Compound	Symmetry	Theory	Remark	Sommerfeld coefficient [mJ/(mol K²)]
intermetallic CrRu₂In	R3̄m, no. 166	PBEsol+DMFT	not the ground state	31.240